DFT results

CuCrAsO6 [P42nm] / r2SCAN+U / m(Cu): 1.03 μ_B / m(Cr): -1.70 μ_B
MnPtGa [P-6m2] / DFT-r2SCAN / m(Mn): 4.09 μ_B / m(Pt): 0.18 μ_B / m(Ga): -0.06 μ_B
La2CoMnO6 [P21/c] / r2SCAN+U / m(Co): 2.53 μ_B / m(Mn): 2.76 μ_B
Cs₂CoPu₃O₁₂ [R-3m, rhombohedral] / DFT-r2SCAN / m(Co): 2.40 μ_B / m(Pu): 1.50 μ_B
LaCoPN [P4/nmm, tetragonal] / DFT-r2SCAN / m(Co): 0.61 μ_B
Zr₄CuAl [P4/mcc, tetragonal] / DFT-r2SCAN / m(Zr): 0.06 μ_B
FeNiIrGa [F-43m, cubic] / DFT-r2SCAN / m(Fe): 3.23 μ_B / m(Ni): 0.48 μ_B / m(Ir): 0.44 μ_B
Y₂ZnCrO₆ [P-1, triclinic] / r2SCAN+U / m(Cr): 1.69 μ_B
K₄Ac₃PuO₈ [R-3m, rhombohedral] / r2SCAN+U / m(Pu): 4.47 μ_B
Ni12RhGa3 [P4/mmm] / DFT-r2SCAN / m(Rh): 0.90 μ_B
C₃₂H₂₈Cu₂N₄O₁₂ [P-1, triclinic] / r2SCAN+rVV10 / m(Cu): 0.67 μ_B
YbZn₂(PO₄)₂ [P-1, triclinic] / DFT-r2SCAN / m(Yb): 0.16 μ_B
AlCrF₆ [R-3, rhombohedral] / r2SCAN+U / m(Cr): 2.41 μ_B
TlCuCrS₃ [P2₁/m, monoclinic] / DFT-r2SCAN / m(Cu): -0.14 μ_B / m(Cr): 2.64 μ_B
Ni₂Pt [Cmcm, orthorhombic] / DFT-r2SCAN / m(Ni): 0.88 μ_B / m(Pt): 0.38 μ_B
FeAlCrO4 [C2/c] / r2SCAN+U / m(Fe): 3.32 μ_B / m(Cr): -2.44 μ_B
Fe₄NiPd₃ [C2/m, monoclinic] / DFT-r2SCAN / m(Ni): 0.85 μ_B
SrCu₂GaF₈ [P-1, triclinic] / DFT-r2SCAN / m(Cu): 0.43 μ_B
Ca2La6CoRu [Fm-3m] / DFT-r2SCAN / m(Co): -0.30 μ_B / m(Ru): 0.06 μ_B
MnFe₂Pt [I4/mmm, tetragonal] / DFT-r2SCAN / m(Mn): -3.71 μ_B / m(Fe): 2.96 μ_B / m(Pt): 0.13 μ_B
Fe5Pd6Cu [Immm] / DFT-r2SCAN / m(Cu): 0.05 μ_B
MnPO4 [C2/c] / r2SCAN+U / m(Mn): 3.32 μ_B
Ni₃Pt₂Au [P4/mmm, tetragonal] / DFT-r2SCAN / m(Pt): 0.39 μ_B
Fe14GaAl [Cmmm] / DFT-r2SCAN / m(Ga): -0.12 μ_B / m(Al): -0.15 μ_B